Computed values

rhombohedral CaRhF6 in R-3, #148
functional: GW (G0W0@r²SCAN)
energy separation between the spin-up and spin-down valence band maxima: 0.35 eV
spectral weight of the quasiparticle peak at the VBM: 0.72
quasiparticle residue at the bottom of the conduction band: 0.74

tetragonal FeRhNbO6 in P42nm, #102
functional: PBEsol+U
remark: without LO-TO splitting
highest-frequency Γ mode without LO–TO splitting: 778 1/cm